First-principles data

crystal  symmetry  case  measured  method  remark  result
Ti5Se4  I4/m  -  -  HSE  -  computed band gap 0.00 eV
scheelite-type yttrium orthovanadate  -  Mg atom occupying an Y lattice site (Mg_{Y}), in the growth that favours it most  -  r2SCAN with HSE06 band edges  further charges may be stable  ΔHf (EF = E_VBM + Eg/2) 1.24 eV
BiEu₂Rb₂Sb  P4mm  -  -  r2SCAN+rVV10  -  Eu-site μ_spin magnitude (incl. SOC) 6.89 μB; net μ_spin (SOC) 13.97 μB per formula unit
rutile tin dioxide  P4₂/mnm  -  highest zone-centre phonon = 782 cm⁻¹ (rutile, single crystal, B2g)  rigid-ion Morse (force field)  without LO-TO splitting  ω_max(Γ) 857 1/cm
Bi₄Au₂Sr  Cmmm  -  -  r2SCAN+rVV10  -  density of states at the Fermi energy including spin-orbit interaction 0.37 per eV per atom
Pnma SrSnO3(010) on P4/nmm BiOBr(001)  -  -  -  r2SCAN+rVV10 with HSE06 band edges  -  band offset VBM(film) − VBM(substrate) 1.54 eV; band offset CBM(film) − CBM(substrate) 2.32 eV
Fe₂Sc₂C₃  C2/m  -  -  r²SCAN  -  normalized volume derivative of the magnetic moment, (V/M)(dM/dV) 3.18; bulk modulus 149 GPa
Pd4Pt3Au2  C2/m  -  -  r²SCAN  -  ⟨V_Bader⟩(Pd) 14.6 Å3; ⟨V_Bader⟩(Pt) 16.8 Å3; ⟨V_Bader⟩(Au) 16.1 Å3
cubic ZrRu(110)/trigonal ZrS₂(0001) interface  -  -  -  r2SCAN+rVV10  this method failed a lab check: work of separation  work of interfacial separation 2.17 J m⁻²
Cu2MgSnS3Se  Cc  -  -  optB88-vdW  doubtful: the average over energy may be far from the value at the Fermi level itself, and can even change the other way  mean density of states in a window of roughly ±0.4 eV centred on EF 0.284 states/eV per atom
YInS2  R-3m  -  -  r²SCAN  -  lowest q = 0 optical phonon frequency ν_opt (minus sign if imaginary) 40.39 1/cm
LBO (lithium triborate)  Pna2₁  at 600 K  -  r²SCAN  -  wavenumber below which vibrational modes carry 50% of the heat current 78 1/cm; wavenumber below which vibrational modes carry 90% of the heat current 589 1/cm
BaGa3Sn  I4mm  -  -  r2SCAN+rVV10  -  crystal density 6.30 g/cm³; E_hull (compound itself excluded from the hull) 13 meV/atom; E_coh 3.45 eV/atom; electronic density of states at the Fermi level N(EF) 0.23 per eV per atom
WNb₂Al₃La₄K₂O₁₈  P3̄  -  -  HSE  -  largest atom-resolved magnetic moment 1.04 μB; saturation magnetisation μ_0M_s 0.00 T
LiPr₂C₂N₄F₃  C2/c  -  -  r²SCAN  -  frequency of the highest phonon mode 2197 1/cm; highest Γ-point LO phonon wavenumber 2197 1/cm; first moment of the normalized phonon density of states 452 1/cm; Debye temperature from the mean phonon frequency 866 K; widest gap in the phonon density of states 728 1/cm; vibrational energy at 0 K 84.0 meV/atom
1T-PdSe2  P-3m1  sheet, 4 layers  -  rVV10  -  cleavage energy 0.79 J m⁻²
Y₆C₂N(401̄) slab  C2/m  -  -  r2SCAN+D4  -  work function Φ 3.17 eV
Fm-3m ThGe(100) on R-3m KSmS2(10-14)  -  -  -  r2SCAN+rVV10  -  minimum atom–atom distance between film and substrate 2.87 angstrom; interfacial dipole shift 0.76 eV
Ni2Ge3O8  C2/m  -  -  r2SCAN+U  -  Néel point 9.4 K; molecular-field ordering temperature 20 K; Weiss temperature 2.9 K; bandwidth of the spin-wave dispersion 9.4 meV; maximum spin wave speed c_max 2.0 km/s; smallest spin wave velocity 0.31 km/s
LiKO  Pnma  -  -  r²SCAN  -  mean Bader charge on potassium atoms 0.78 e; mean Bader charge on lithium atoms 0.86 e; mean Bader charge on oxygen atoms -1.64 e
GaKTe₂  I4̄2d  -  -  HSE06+D3  -  net magnetic moment μ 0.00 Bohr magnetons per atom
AlB₂N₃  I4̄m2  +0.5% biaxial strain in the (001) plane  -  r²SCAN  -  computed lowest direct band-gap energy E_dir 4.132 eV
AlRuO4  P21/c  at 300 K  -  r²SCAN  -  median mean free path of heat carriers 66 nm; median phonon group velocity (heat-carrying modes) 4.5 km/s; median τ of heat-carrying phonons 14 ps
SrTiO₃ (strontium titanate)  P4mm  vacant Sr site (Va_{Sr})  -  r2SCAN with HSE06 band edges  By its imaginary polar vibration the perfect crystal would distort at 0 K, and these numbers are for the undistorted form  unpaired-electron count n_unp at a net charge of +2 0.00; unpaired-electron count n_unp at a net charge of +1 1; unpaired-electron count n_unp at a net charge of 0 0.00; unpaired-electron count n_unp at a net charge of -2 0.00